Calculations on K4Pd(PO4)2 (C2/m, no. 12) with r²SCAN yield a conventional cell volume of 502.2 Å³ and a number of atoms in the cell of 30. Calculations on TaPd12In3 (I4/mmm, no. 139) with r²SCAN yield a cell volume of 505.9 Å³ and a number of atoms in the cell of 32. Calculations on Pb3(B3O7)(NO3) (Pnma, no. 62) with BLYP (remark: it relaxed far from the starting structure) yield a volume of the conventional unit cell of 1047 Å³ and a number of atoms in the cell of 68. Calculations on NdCu3Fe4O12 (Im-3, no. 204) with r²SCAN+U yield a unit cell volume (Z = 2) of 405.6 Å³.